LiH4IO6·H2O (#2), electrons as charge carriers by HSE06 + spin-orbit coupling -> highest power factor normalised by the relaxation time at 300 K 3.5 ×10¹⁰ W/(m K² s), highest power factor normalised by the relaxation time at 600 K 8.6 ×10¹⁰ W/(m K² s), highest power factor normalised by the relaxation time at 900 K 13 ×10¹⁰ W/(m K² s)
AsS2 (#4), mobile holes (h⁺) by r2SCAN + spin-orbit coupling -> highest power factor normalised by the relaxation time at 300 K 5.7 ×10¹⁰ W/(m K² s), highest power factor normalised by the relaxation time at 600 K 14 ×10¹⁰ W/(m K² s), highest power factor normalised by the relaxation time at 900 K 19 ×10¹⁰ W/(m K² s)
ZrGe2F8 (#12), mobile holes (h⁺) by r2SCAN + spin-orbit coupling -> highest power factor normalised by the relaxation time at 300 K 19 ×10¹⁰ W/(m K² s), highest power factor normalised by the relaxation time at 600 K 28 ×10¹⁰ W/(m K² s), highest power factor normalised by the relaxation time at 900 K 28 ×10¹⁰ W/(m K² s)
Ba3Si4 (barium silicide) (#136), mobile holes (h⁺) by r2SCAN + spin-orbit coupling (remark: The undoped crystal's own electrons and holes change the coefficient by 10 μV/K or more up to 10¹⁹ per cm³ at 300 K, up to 10²⁰ at 600 K and up to 10²¹ at 900 K, and the second set's often at heavier doping and lower temperature too. Those values, of which some even have their sign reversed, hang on the gap, and on giving electrons and holes the same relaxation time. r2SCAN usually makes a gap too narrow. HSE06 gives these bands a gap of 0.33 eV) -> highest power factor normalised by the relaxation time at 300 K 10 ×10¹⁰ W/(m K² s), highest power factor normalised by the relaxation time at 600 K 14 ×10¹⁰ W/(m K² s), highest power factor normalised by the relaxation time at 900 K 8.5 ×10¹⁰ W/(m K² s)
ScGaO3 (C2/c), electrons by r2SCAN + spin-orbit coupling -> highest power factor normalised by the relaxation time at 300 K 5.5 ×10¹⁰ W/(m K² s), highest power factor normalised by the relaxation time at 600 K 14 ×10¹⁰ W/(m K² s), highest power factor normalised by the relaxation time at 900 K 22 ×10¹⁰ W/(m K² s)
Ba2BiTaO6 (C2/m), electrons by HSE06 + spin-orbit coupling -> peak relaxation-time-normalized power factor at 300 K with S at least 100 μV K⁻¹ in absolute value 8.2 ×10¹⁰ W/(m K² s)
ZnIn2GeN4 (#121), mobile holes (h⁺) by HSE06 + spin-orbit coupling -> highest power factor normalised by the relaxation time at 300 K 23 ×10¹⁰ W/(m K² s), highest power factor normalised by the relaxation time at 600 K 62 ×10¹⁰ W/(m K² s), highest power factor normalised by the relaxation time at 900 K 91 ×10¹⁰ W/(m K² s)
ZnSnTeO6 (#150), mobile holes (h⁺) by HSE06 + spin-orbit coupling -> highest power factor normalised by the relaxation time at 300 K 12 ×10¹⁰ W/(m K² s), highest power factor normalised by the relaxation time at 600 K 15 ×10¹⁰ W/(m K² s), highest power factor normalised by the relaxation time at 900 K 14 ×10¹⁰ W/(m K² s)
CsHS2O6F2 (#15), mobile holes (h⁺) by r2SCAN + spin-orbit coupling (remark: The holes are so heavy that they may hop rather than move in bands, which the calculation assumes) -> highest power factor normalised by the relaxation time at 300 K 3.5 ×10¹⁰ W/(m K² s), highest power factor normalised by the relaxation time at 600 K 2.4 ×10¹⁰ W/(m K² s), highest power factor normalised by the relaxation time at 900 K 1.8 ×10¹⁰ W/(m K² s)
Ca5Si3 (calcium silicide) (#140), mobile holes (h⁺) by r2SCAN + spin-orbit coupling (remark: The undoped crystal's own electrons and holes change the coefficient by 10 μV/K or more up to 10²¹ per cm³ at 300 K, up to 10²¹ at 600 K and up to 10²¹ at 900 K, and the second set's often at heavier doping and lower temperature too. Those values, of which some even have their sign reversed, hang on the overlap, and on giving electrons and holes the same relaxation time. r2SCAN can close a real gap. HSE06 gives these bands no gap) -> highest power factor normalised by the relaxation time at 300 K 5.9 ×10¹⁰ W/(m K² s), highest power factor normalised by the relaxation time at 600 K 4.3 ×10¹⁰ W/(m K² s), highest power factor normalised by the relaxation time at 900 K 0.98 ×10¹⁰ W/(m K² s)
Sr2GaSbO6 (#87), mobile holes (h⁺) by r2SCAN + spin-orbit coupling -> highest power factor normalised by the relaxation time at 300 K 30 ×10¹⁰ W/(m K² s), highest power factor normalised by the relaxation time at 600 K 56 ×10¹⁰ W/(m K² s), highest power factor normalised by the relaxation time at 900 K 67 ×10¹⁰ W/(m K² s)
SrZrV2O8 (P-3m1), holes by HSE06 + spin-orbit coupling -> highest power factor normalised by the relaxation time at 300 K 8.3 ×10¹⁰ W/(m K² s), highest power factor normalised by the relaxation time at 600 K 23 ×10¹⁰ W/(m K² s), highest power factor normalised by the relaxation time at 900 K 37 ×10¹⁰ W/(m K² s)
VFeRuAl intermetallic (#216), electrons as charge carriers by r2SCAN + spin-orbit coupling (remark: The undoped crystal's own electrons and holes change the coefficient by 10 μV/K or more up to 10²⁰ per cm³ at 300 K, up to 10²⁰ at 600 K and up to 10²¹ at 900 K, and the second set's often at heavier doping and lower temperature too. Those values hang on the overlap, and on giving electrons and holes the same relaxation time. HSE06 gives these bands a gap of 0.71 eV) -> highest power factor normalised by the relaxation time at 300 K 4.1 ×10¹⁰ W/(m K² s), highest power factor normalised by the relaxation time at 600 K 13 ×10¹⁰ W/(m K² s), highest power factor normalised by the relaxation time at 900 K 20 ×10¹⁰ W/(m K² s)
Tl3SbS3 (#160), mobile holes (h⁺) by HSE06 + spin-orbit coupling -> peak relaxation-time-normalized power factor at 300 K with S at least 100 μV K⁻¹ in absolute value 8.5 ×10¹⁰ W/(m K² s)
hexagonal cuprous phosphide, mobile holes (h⁺) by r2SCAN + spin-orbit coupling (remark: The undoped crystal's own electrons and holes change the coefficient by 10 μV/K or more up to 10²¹ per cm³ at 300 K, up to 10²¹ at 600 K and up to 10²¹ at 900 K, and the second set's often at heavier doping and lower temperature too. Those values hang on the overlap, and on giving electrons and holes the same relaxation time. r2SCAN can close a real gap) -> highest power factor normalised by the relaxation time at 300 K 10 ×10¹⁰ W/(m K² s), highest power factor normalised by the relaxation time at 600 K 22 ×10¹⁰ W/(m K² s), highest power factor normalised by the relaxation time at 900 K 31 ×10¹⁰ W/(m K² s)
GaAlAsP (#160), mobile holes (h⁺) by r2SCAN + spin-orbit coupling -> highest power factor normalised by the relaxation time at 300 K 12 ×10¹⁰ W/(m K² s), highest power factor normalised by the relaxation time at 600 K 39 ×10¹⁰ W/(m K² s), highest power factor normalised by the relaxation time at 900 K 72 ×10¹⁰ W/(m K² s)
Ba4OBr6 (P63mc), holes by r2SCAN + spin-orbit coupling (remark: The holes are so heavy that they may hop rather than move in bands, which the calculation assumes) -> highest power factor normalised by the relaxation time at 300 K 4.3 ×10¹⁰ W/(m K² s), highest power factor normalised by the relaxation time at 600 K 4.0 ×10¹⁰ W/(m K² s), highest power factor normalised by the relaxation time at 900 K 3.3 ×10¹⁰ W/(m K² s)
BaBi2O5 (barium bismuth oxide) (#63), electrons as charge carriers by HSE06 + spin-orbit coupling -> highest power factor normalised by the relaxation time at 300 K 6.8 ×10¹⁰ W/(m K² s), highest power factor normalised by the relaxation time at 600 K 14 ×10¹⁰ W/(m K² s), highest power factor normalised by the relaxation time at 900 K 16 ×10¹⁰ W/(m K² s)
Rb3PdF5 (rubidium palladium fluoride) (#127), mobile holes (h⁺) by HSE06 + spin-orbit coupling (remark: The holes are so heavy that they may hop rather than move in bands, which the calculation assumes) -> highest power factor normalised by the relaxation time at 300 K 3.4 ×10¹⁰ W/(m K² s), highest power factor normalised by the relaxation time at 600 K 2.2 ×10¹⁰ W/(m K² s), highest power factor normalised by the relaxation time at 900 K 1.7 ×10¹⁰ W/(m K² s)
luzonite Cu3AsS4, electrons as charge carriers by HSE06 + spin-orbit coupling -> highest power factor normalised by the relaxation time at 300 K 5.3 ×10¹⁰ W/(m K² s), highest power factor normalised by the relaxation time at 600 K 15 ×10¹⁰ W/(m K² s), highest power factor normalised by the relaxation time at 900 K 27 ×10¹⁰ W/(m K² s)
ScCu4In intermetallic (#216), electrons as charge carriers by HSE06 + spin-orbit coupling -> highest power factor normalised by the relaxation time at 300 K 2.4 ×10¹⁰ W/(m K² s), highest power factor normalised by the relaxation time at 600 K 11 ×10¹⁰ W/(m K² s), highest power factor normalised by the relaxation time at 900 K 25 ×10¹⁰ W/(m K² s)
Ga3AlSb4 (P-43m), electrons by r2SCAN + spin-orbit coupling (remark: The undoped crystal's own electrons and holes change the coefficient by 10 μV/K or more up to 10¹⁸ per cm³ at 600 K and up to 10¹⁹ at 900 K, and the second set's often at heavier doping and lower temperature too. Those values hang on the gap, and on giving electrons and holes the same relaxation time. r2SCAN usually makes a gap too narrow. HSE06 gives these bands a gap of 0.83 eV) -> highest power factor normalised by the relaxation time at 300 K 12 ×10¹⁰ W/(m K² s), highest power factor normalised by the relaxation time at 600 K 42 ×10¹⁰ W/(m K² s), highest power factor normalised by the relaxation time at 900 K 83 ×10¹⁰ W/(m K² s)
C12H24MgO2 (#2), electrons as charge carriers by r2SCAN + spin-orbit coupling -> highest power factor normalised by the relaxation time at 300 K 8.1 ×10¹⁰ W/(m K² s), highest power factor normalised by the relaxation time at 600 K 11 ×10¹⁰ W/(m K² s), highest power factor normalised by the relaxation time at 900 K 12 ×10¹⁰ W/(m K² s)
HgZnTe2 (mercury zinc telluride) (#31), mobile holes (h⁺) by HSE06 + spin-orbit coupling -> highest power factor normalised by the relaxation time at 300 K 5.1 ×10¹⁰ W/(m K² s), highest power factor normalised by the relaxation time at 600 K 15 ×10¹⁰ W/(m K² s), highest power factor normalised by the relaxation time at 900 K 26 ×10¹⁰ W/(m K² s)
BaYCuTe3 (barium yttrium copper telluride) (#63), mobile holes (h⁺) by r2SCAN + spin-orbit coupling (remark: The undoped crystal's own electrons and holes change the coefficient by 10 μV/K or more up to 10¹⁸ per cm³ at 600 K and up to 10¹⁹ at 900 K, and the second set's often at heavier doping and lower temperature too. Those values hang on the gap, and on giving electrons and holes the same relaxation time. r2SCAN usually makes a gap too narrow. HSE06 gives these bands a gap of 0.90 eV) -> highest power factor normalised by the relaxation time at 300 K 4.0 ×10¹⁰ W/(m K² s), highest power factor normalised by the relaxation time at 600 K 12 ×10¹⁰ W/(m K² s), highest power factor normalised by the relaxation time at 900 K 20 ×10¹⁰ W/(m K² s)
Mg2Sn2As3P (#5), mobile holes (h⁺) by r2SCAN + spin-orbit coupling -> highest power factor normalised by the relaxation time at 300 K 10 ×10¹⁰ W/(m K² s), highest power factor normalised by the relaxation time at 600 K 34 ×10¹⁰ W/(m K² s), highest power factor normalised by the relaxation time at 900 K 58 ×10¹⁰ W/(m K² s)
Cu2ZnSiTe3S (#8), electrons as charge carriers by HSE06 + spin-orbit coupling -> peak relaxation-time-normalized power factor at 300 K with S at least 100 μV K⁻¹ in absolute value 2.3 ×10¹⁰ W/(m K² s), peak relaxation-time-normalized power factor at 600 K with S at least 100 μV K⁻¹ in absolute value 10 ×10¹⁰ W/(m K² s), peak relaxation-time-normalized power factor at 900 K with S at least 100 μV K⁻¹ in absolute value 27 ×10¹⁰ W/(m K² s)
BaZrWO6 (P-31c), electrons by HSE06 + spin-orbit coupling -> highest power factor normalised by the relaxation time at 300 K 9.5 ×10¹⁰ W/(m K² s), highest power factor normalised by the relaxation time at 600 K 9.4 ×10¹⁰ W/(m K² s), highest power factor normalised by the relaxation time at 900 K 8.8 ×10¹⁰ W/(m K² s)
copper vanadium selenide (#215), mobile holes (h⁺) by HSE06 + spin-orbit coupling -> highest power factor normalised by the relaxation time at 300 K 14 ×10¹⁰ W/(m K² s), highest power factor normalised by the relaxation time at 600 K 38 ×10¹⁰ W/(m K² s), highest power factor normalised by the relaxation time at 900 K 57 ×10¹⁰ W/(m K² s)
BaSrTa2O7 (barium strontium tantalum oxide) (#71), mobile holes (h⁺) by HSE06 + spin-orbit coupling -> highest power factor normalised by the relaxation time at 300 K 9.3 ×10¹⁰ W/(m K² s), highest power factor normalised by the relaxation time at 600 K 17 ×10¹⁰ W/(m K² s), highest power factor normalised by the relaxation time at 900 K 25 ×10¹⁰ W/(m K² s)
dicopper oxide (#11), electrons as charge carriers by r2SCAN + spin-orbit coupling (remark: The undoped crystal's own electrons and holes change the coefficient by 10 μV/K or more up to 10¹⁹ per cm³ at 300 K, up to 10¹⁹ at 600 K and up to 10²⁰ at 900 K, and the second set's often at heavier doping and lower temperature too. Those values, of which some even have their sign reversed, hang on the overlap, and on giving electrons and holes the same relaxation time. r2SCAN can close a real gap. HSE06 gives these bands a gap of 0.35 eV) -> highest power factor normalised by the relaxation time at 300 K 5.0 ×10¹⁰ W/(m K² s), highest power factor normalised by the relaxation time at 600 K 17 ×10¹⁰ W/(m K² s), highest power factor normalised by the relaxation time at 900 K 32 ×10¹⁰ W/(m K² s)
NdZnPO (#166), electrons as charge carriers by r2SCAN + spin-orbit coupling -> peak relaxation-time-normalized power factor at 300 K with S at least 100 μV K⁻¹ in absolute value 17 ×10¹⁰ W/(m K² s)